Calculated properties

Cs₂HgBr₃Cl [Cm, #8] | DFT (r2SCAN) | effective mass of electrons: 0.39 m_e
Rb₅Br₄F [I4, #79] | r2SCAN+rVV10 | effective mass of electrons: 0.41 m_e
Mg₂VN₃ [C2/c, #15] | mTASK | effective mass of electrons: 1.09 m_e
Pb₄CdTe₅ [I4/mmm, #139] | r2SCAN+rVV10 | effective mass of electrons: 0.18 m_e
Li₄Sc₃NpTe₈ [R3̄m, #166] | r2SCAN+rVV10 | effective mass of electrons: 0.48 m_e
K₂Ni(CO₃)₂ [R3̄m, #166] | r2SCAN+U | effective mass of electrons: 3.50 m_e
La₂AlInO₆ [R3̄, #148] | vdW-DF-cx | effective mass of electrons: 0.64 m_e
La₂ScLuO₆ [Pm, #6], on the lattice of La2YLuO6 | DFT (r2SCAN) | effective mass of electrons: 1.53 m_e
Mg₂Nb₂VO₈ [C2/c, #15] | r2SCAN+U | effective mass of electrons: 4.70 m_e
Pb₃Zn₄Te₇ [Cm, #8] | DFT (PBEsol) | effective mass of electrons: 0.63 m_e
Cu₂B₂SeS₃ [C2, #5] | DFT (r2SCAN) | effective mass of electrons: 0.45 m_e
Zr₃Pd₃GeSi₂ [Imm2, #44] | DFT (r2SCAN) (remark: doubtful) | effective mass of electrons: 0.72 m_e
In₂Ga₅P₇ [R3m, #160], +3% uniaxial strain along [0001] | DFT (PBEsol) | effective mass of electrons: 0.08 m_e
CsInS2 [R-3m] | hybrid DFT (HSE06) | effective mass of electrons: 0.23 m_e
AgGa₃P₂Se₂ [P4̄m2, #115] | DFT (r2SCAN) | effective mass of electrons: 0.12 m_e
SnTe, 2D slab | DFT (r2SCAN) | effective mass of electrons: 0.09 m_e